First-principles data

Crystal & Symmetry & Case & Functional & Remark & Result \\
\hline
Hf3Ir2Sn3 & P-62m & - & r2SCAN & - & shear modulus of elasticity 63.3 GPa; elastic modulus 166 GPa; transverse contraction ratio 0.31; density 13.4 g/cc; bulk modulus of elasticity 147 GPa; universal elastic anisotropy index 0.19 \\
Rh4CaP2 & #136 & - & r2SCAN & - & N(EF) 0.45 per eV per atom \\
(221)-oriented Bi3Ba surface & #221 & - & r2SCAN+rVV10 & - & work function 3.45 eV \\
AlGaInAs3 & #9 & cell parameters taken from InGaAlP3 & PBEsol & - & lowest zone-center optical phonon frequency (negative if imaginary) 33.79 cm-1 \\
(10-2)-oriented C10H14N2O8P2Zn2 surface & #14 & H (out of ZnH) termination above C (out of CPO), N, H, C and H, from the bulk band edges & HSE06 & - & surface electron affinity 3.30 eV \\
CuPdLaY & #216 & - & HISS & - & lowest zone-center optical phonon frequency (negative if imaginary) 50.22 cm-1 \\
SnZn2SiP4 & #82 & - & r2SCAN & - & a-axis length 5.511 angstrom; c lattice constant 10.90 angstrom \\
antifluorite Li2Se & - & at a temperature of 300 K & r2SCAN & - & frequency at 50% cumulative lattice thermal conductivity 72 cm-1; frequency at 90% cumulative lattice thermal conductivity 271 cm-1 \\
Mo2TiTaSi4 & #6 & - & PET-MAD-S 1.6 (machine-learned potential) & - & lowest zone-center optical phonon frequency (negative if imaginary) 130.3 cm-1 \\
CaZn(CO3)2 & R-3 & at 300 K & r2SCAN & - & intragrain lattice thermal conductivity along a for a grain size of 100 nm 3.7 W/(m·K); lattice thermal conductivity κL of an individual 100 nm crystallite along the b axis 3.7 W/(m·K); lattice thermal conductivity κL of an individual 100 nm crystallite along the c axis 2.8 W/(m·K) \\
Ga3Co & #136 & - & r2SCAN & - & root-mean-square Fermi velocity 0.44 ×10⁶ m/s; electron–phonon coupling-weighted log-average phonon energy ħω_log 11 meV; ħω̄_2 14 meV; EPC constant λ × second moment of the phonon energy ⟨ω²⟩ 91 meV²; λ-weighted median phonon energy 10 meV; high-energy cut-off of the phonon spectrum 41 meV \\
Ca2Cu2HfS5 & C2/m & at 300 K & r2SCAN & - & ω at 50% κph accumulation (100 nm grains) 54 cm-1; ω at 90% κph accumulation (100 nm grains) 151 cm-1 \\
BaCaZn2Sn2 & P-3m1 & - & r2SCAN & - & bulk modulus B0 42 GPa \\
CsTl2VSe4 & I-42m & - & r2SCAN+rVV10 & - & calculated VBM–CBM gap 1.87 eV \\
Rb3H3P2O8 & #12 & - & r2SCAN + spin-orbit coupling & - & magnitude of the valence-band spin splitting 0.00 meV; valence-band linear Rashba/Dresselhaus spin-splitting coefficient 0.00 eV Å; conduction band spin-splitting energy 0.00 meV; conduction band spin splitting parameter αc 0.00 eV Å \\
InTe & #194 & - & r2SCAN+rVV10 & - & avg. Im ε_inter for λ from 800 to 2500 nm 10 \\
AlGaIn2Te4 & #5 & - & PBEsol & - & heat of formation -0.23 eV per atom \\
(101)-oriented InPd6V surface & #123 & half a plane of PdIn termination above Pd & r2SCAN & - & local moment on the vanadium atoms nearest the surface 1.50 μB \\
Bi2AgF8 & #12 & - & r2SCAN & - & effective mass of electrons 43.00 m_e \\
Ir2V4CN & #164 & - & r2SCAN & - & elastic tensor component C11 530 GPa; elastic tensor component C12 160 GPa; elastic tensor component C13 185 GPa; elastic tensor component C33 576 GPa; elastic tensor component C44 140 GPa; elastic tensor component C14 -2.0 GPa \\
Co2Al3 & P-3m1 & - & r2SCAN & - & bulk modulus B0 125 GPa \\
Ta3SiC & #63 & - & r2SCAN & - & energy width of the hyperbolic regime 0.00 eV; chroma in the L*a*b* color space 4; L* 77; a* 4; b* value 1; minimum principal-axis plasma energy ħω_p,min 3.23 eV \\
SnAl6Ga12 & #166 & - & r2SCAN & - & aluminum electric field gradient (Vzz) -0.62 ×10²¹ V/m²; electric field gradient asymmetry η at the aluminum nucleus 0.87; magnitude of e²qQ/h at the Al site 2.19 MHz; highest NQR transition frequency for Al 0.591 MHz; tin electric field gradient (Vzz) -0.42 ×10²¹ V/m²; electric field gradient asymmetry η at the tin nucleus 0.00 \\
Mo3Hf2Si4 & #14 & - & r2SCAN & - & Mo–Si nearest-neighbor distance 2.46 angstrom; shortest Si–Si distance 2.46 angstrom; Hf–Si nearest-neighbor distance 2.70 angstrom \\
ZnSiSe3 & #122 & wavelength: 355, thickness: 2000, diameter: 50, bias: 3, gap: HSE06, bands: semilocal & a photodiode's simulation (drift-diffusion, with HSE06's gap and AMSET on r2SCAN's bands) & - & photodetector bandwidth 4.65 GHz; quantum efficiency at a wavelength of 355 nm 100 %; efficiency-bandwidth product 4.65 GHz; J_sat 278.0 A/cm² \\
AlPSiS & P3m1 & - & LDA & - & average volume per atom 20.5 Å³/atom \\
sphalerite-type CuF & - & - & HSEsol & - & calculated direct band gap 0.28 eV \\
ZrYO3 & #5 & H_i & the study of a defect in DD-RSH-CAM (with r2SCAN's lattice and size correction) & - & donor level below the CBM (DD-RSH-CAM) 0.50 eV; defect acceptor level above the VBM (DD-RSH-CAM) 1.02 eV; DD-RSH-CAM depth of the defect's deepest level from the nearer band edge 0.50 eV; DD-RSH-CAM formation energy of H_i⁺ at the VBM referenced to H2 gas -1.22 eV \\
Zr (10-10)–single-layer MoSe2 interface & - & - & r2SCAN+rVV10 & the sheet didn't stay whole & work of adhesion W_adh for rigid separation 2.536 J/m²; vertical distance between the monolayer and the surface 2.129 angstrom; work function Φ of the contact 3.855 eV; ΔE_vac on adding the sheet 0.732 eV \\
Ga2Na8O7 & #14 & Na_Ga, crystallographic site 4e, x/a = 0.19, y/b = 0.72, z/c = 0.15 & r2SCAN with HSE06 band edges & further charges may be stable & unpaired-electron count n_unp at a net charge of 0 0.00; unpaired-electron count n_unp at a net charge of -1 1; unpaired-electron count n_unp at a net charge of -2 0.00 \\
MoSi2-type ZnTi2 & #139 & - & r2SCAN & - & Drude plasma energy ħΩ_p 3.89 eV; √⟨v_F²⟩ 3.19 ×10⁵ m/s; bulk resistivity × electron mean free path 11.0 ×10⁻¹⁶ Ω m²; plasma frequency along the direction where it is lowest 3.54 eV; largest intraband plasma frequency 4.06 eV; resistivity–mean free path product along the best axis 9.98 ×10⁻¹⁶ Ω m² \\
AgPtSr4 & #15 & - & r2SCAN & - & Pt 5d PDOS per atom integrated over occupied states 9.6; EF-referenced center of mass of the occupied Pt 5d partial DOS -2.99 eV; Ag 4d PDOS per atom integrated over occupied states 9.9; EF-referenced center of mass of the occupied Ag 4d partial DOS -4.97 eV \\